{"compound": "In2Au15Ba2", "space_group": "R-3m, No. 166", "method": "DFT (r2SCAN)", "density of states at the Fermi energy including spin-orbit interaction [per eV per atom]": 0.41}
{"compound": "Si2CN4", "space_group": "Aea2, No. 41", "method": "DFT (r2SCAN)", "formation enthalpy [eV per atom]": -0.77}
{"compound": "Cs3Au2Br", "space_group": "P4/mmm", "method": "MACE-MPA-0 (machine-learned potential)", "lowest zone-centre optic mode frequency (negative when imaginary) [cm⁻¹]": 19.83}
{"compound": "Ga4CaBaO8", "space_group": "P-31m, No. 162", "method": "DFT (r2SCAN)", "lattice vibrational free energy at 50 K [meV/atom]": 64, "lattice vibrational free energy at 100 K [meV/atom]": 61, "lattice vibrational free energy at 200 K [meV/atom]": 50, "lattice vibrational free energy at 298 K [meV/atom]": 31, "lattice vibrational free energy at 600 K [meV/atom]": -65, "lattice vibrational free energy at 1000 K [meV/atom]": -247}
{"compound": "IrCoP", "space_group": "F-43m, No. 216", "system": "193Ir Mössbauer resonance", "method": "DFT (r2SCAN)", "iridium isomer shift referenced to metallic iridium [mm/s]": -0.04, "electric quadrupole splitting at the iridium nucleus [mm/s]": 0.00}
{"compound": "In4PtIrSc2", "space_group": "Amm2, No. 38", "system": "neutral Ir antisite on the In site (IrIn) (12-fold site), supercell size: 24 atoms", "method": "DFT (PBEsol)", "density of states within about 0.4 eV of the Fermi energy [states/eV per atom]": 0.480}
{"compound": "HfTi5C4", "space_group": "C2/m", "method": "DFT (r2SCAN)", "elastic modulus c44 [GPa]": 87.1, "elastic modulus c55 [GPa]": 90.5, "elastic modulus c66 [GPa]": 134, "elastic modulus c15 [GPa]": -4.1, "elastic modulus c25 [GPa]": -4.5, "elastic modulus c35 [GPa]": -22.4}
{"compound": "LaNp4O12", "space_group": "P-1", "system": "237Np Mössbauer spectrum", "method": "DFT (r2SCAN)", "average isomer shift relative to NpAl2 [mm/s]": -37}
{"compound": "Sn2Ti8Sb", "space_group": "C2/m, No. 12", "method": "r2SCAN with spin–orbit coupling", "MAE density [MJ/m³]": 0.070, "magnetocrystalline anisotropy energy [meV per magnetic atom]": 0.011}
{"compound": "AlCoIrSc", "space_group": "I-4m2, No. 119", "method": "DFT (r2SCAN)", "a-axis lattice constant [Å]": 4.304, "cell parameter along the c axis [Å]": 6.082, "theoretical density [g/cm³]": 9.522, "mean distance to the closest neighbouring atom [Å]": 2.635, "average distance from Al to its 8 nearest neighbors [Å]": 2.635}
{"compound": "AlPtTa", "space_group": "F-43m, No. 216", "method": "hybrid DFT (HSE06)", "formation enthalpy [eV per atom]": -0.83}
{"compound": "BaPt2In2", "space_group": "I4/mmm", "method": "DFT (r2SCAN)", "plasma frequency ωp [eV]": 4.54, "RMS Fermi velocity [×10⁵ m/s]": 7.12, "product of resistivity and mean free path [×10⁻¹⁶ Ω m²]": 17.8, "minimum plasma energy ħω_p [eV]": 3.54, "largest principal value of ωp [eV]": 4.97, "resistivity scaling figure of merit ρλ for the best axis [×10⁻¹⁶ Ω m²]": 15.2}
{"compound": "ZnSr2GeSi2", "space_group": "P63/mmc, No. 194", "method": "DFT (r2SCAN)", "elastic modulus c11 [GPa]": 100, "elastic modulus c12 [GPa]": 40.0, "elastic modulus c13 [GPa]": 39.2, "elastic modulus c33 [GPa]": 64.2, "elastic modulus c44 [GPa]": 40.8}
{"compound": "SnZnCa2O5", "space_group": "Cmc21, No. 36", "system": "T = 300 K", "method": "DFT (r2SCAN)", "lattice thermal conductivity [W/(m·K)]": 4.1, "lattice thermal conductivity without isotope scattering [W/(m·K)]": 4.1, "phonon thermal conductivity κph in grains of size 100 nm [W/(m·K)]": 3.3, "phononic thermal diffusivity [mm²/s]": 1.5, "constant-volume heat capacity [MJ/(m³ K)]": 2.63, "anharmonic phonon line width in % of frequency (heat-capacity-weighted average)": 2.6}
{"compound": "SbAt3", "space_group": "R-3, No. 148", "system": "freestanding sheet, 3-layer slab", "method": "rVV10", "electron effective mass [m_0]": 0.20}
{"compound": "VP2S6", "space_group": "P1, No. 1", "method": "r2SCAN+rVV10", "electron effective mass [m_0]": 2.00}
{"compound": "LaYSc2Au4Ga4", "space_group": "C2/m", "method": "r2SCAN+SOC", "remark": "doubtful: it includes the strain energy of another functional's geometry", "formation enthalpy [eV per atom]": -0.89}
{"compound": "ZrSnSi2O7", "space_group": "C2, No. 5", "method": "hybrid DFT (HSE06)", "lowest zone-centre optic mode frequency (negative when imaginary) [cm⁻¹]": 39.48}
{"compound": "wurtzite beryllium selenide", "system": "temperature: 300", "method": "Boltzmann equation in r2SCAN+rVV10", "average κ_lat (r2SCAN+vdW, 300 K) [W/(m·K)]": 85.3, "lattice thermal conductivity along the least conductive direction at 300 K (BTE, r2SCAN) [W/(m·K)]": 83.93, "κL,max/κL,min at 300 K (r2SCAN, BTE)": 1.03, "mean relative phonon linewidth at 300 K (BTE, r2SCAN) [%]": 0.19, "ratio of coherence conductivity κc to total lattice thermal conductivity κL at 300 K (BTE with the r2SCAN functional) [%]": 0.04}
{"compound": "Zn4Pt4Ca", "space_group": "P42/nmc, No. 137", "method": "DFT (r2SCAN)", "width of the hyperbolic frequency range [eV]": 0.00, "mean imaginary dielectric constant ε₂ due to interband transitions at wavelengths of 800 to 2500 nm": 30}
{"compound": "Zn2Ni3As", "space_group": "R-3m, No. 166", "method": "DFT (r2SCAN)", "absorption cross section per particle volume (C_abs/V) for a small sphere immersed in water, 400 to 700 nm [μm²/μm³]": 18, "absorption cross section per particle volume (C_abs/V) for a small sphere immersed in water, 700 to 1350 nm [μm²/μm³]": 4.3}
{"compound": "AlScYN3", "space_group": "P3m1, No. 156", "system": "uniaxially strained by -1% along [0001]", "method": "LAK", "hole effective mass (harmonic mean over directions) [m_0]": 0.448, "strain-induced change in total energy [meV/atom]": 1.493, "uniaxial stress (tension positive) [GPa]": -4.084}
{"compound": "CoMoF6", "space_group": "R-3", "method": "r2SCAN+U", "avg. Bader vol. (Co) [Å^3]": 9.1, "avg. Bader vol. (Mo) [Å^3]": 10.5, "avg. Bader vol. (F) [Å^3]": 14.5}
{"compound": "GaAu3", "space_group": "Immm, No. 71", "method": "DFT (r2SCAN)", "density of states within about 0.2 eV of the Fermi energy [states/eV per atom]": 0.223, "Fermi velocity averaged over the Fermi surface [10⁵ m/s]": 9.210}
{"compound": "In3AlTe4", "space_group": "I422, No. 97", "method": "HISS", "atomic volume [A^3/atom]": 31.8}
{"compound": "SnTi2HfC", "space_group": "P4/mmm, No. 123", "method": "DFT (r2SCAN)", "plasma frequency ωp [eV]": 1.68, "RMS Fermi velocity [×10⁵ m/s]": 2.26, "product of resistivity and mean free path [×10⁻¹⁶ Ω m²]": 42.6, "minimum plasma energy ħω_p [eV]": 1.47, "largest principal value of ωp [eV]": 1.78, "resistivity scaling figure of merit ρλ for the best axis [×10⁻¹⁶ Ω m²]": 37.4}
{"compound": "C28H46Ni", "space_group": "P-1, No. 2", "method": "r2SCAN+rVV10", "E above hull [meV/atom]": 85, "cohesive energy (E_coh) [eV per atom]": 4.49, "theoretical density [g/cm³]": 1.24}
{"compound": "GaYLa", "space_group": "P4/nmm, No. 129", "method": "DFT (r2SCAN)", "formation enthalpy [eV per atom]": -0.48}
{"compound": "Ga2ZnSe3S", "space_group": "Cm, No. 8", "method": "hybrid DFT (HSE06)", "theoretical density [g/cm³]": 4.781, "mean distance to the closest neighbouring atom [Å]": 2.367, "a-axis lattice constant [Å]": 7.691, "cell parameter along the b axis [Å]": 7.608, "cell parameter along the c axis [Å]": 6.774, "angle β between the conventional lattice vectors a and c [deg]": 123.9}
{"compound": "BaO (barium oxide)", "space_group": "P63mc, No. 186", "method": "DFT (PBEsol)", "formation enthalpy [eV per atom]": -2.52, "lab value": "BaO (NaCl type, Fm-3m): formation enthalpy -553.5 kJ/mol (298 K)"}
{"compound": "Pt2Cu5Ni", "space_group": "I4/mmm", "system": "+1% biaxial strain in the (100) plane", "method": "DFT (r2SCAN)", "strain-induced change in total energy [meV/atom]": 2.333, "⟨σ∥⟩ (tension positive) [GPa]": 3.032}
{"compound": "HfIr3", "space_group": "Pm-3m", "method": "DFT (r2SCAN)", "N(EF) [per eV per atom]": 0.66}